First-principles data

When RhLaGeO (No. 129) is calculated with DFT-PBEsol, the cell volume V is 142.9 Å³, the number of formula units Z is 2 and the volume per atom is 17.86 Å³.